ordered SnS0.2Te0.8 (R-3m), P = 6 GPa
functional: r2SCAN
lattice constant a: 4.288 Å
lattice constant c: 51.96 Å
density: 6.840 g/cm³
mean distance to the nearest neighbour: 3.002 Å
shortest distance from S to its first shell of neighbours: 2.852 Å
longest distance from S to its first shell of neighbours: 2.852 Å

Pb3Ba9N2 (P-3m1)
functional: HSE06
theoretical band gap with spin-orbit coupling: 0.00 eV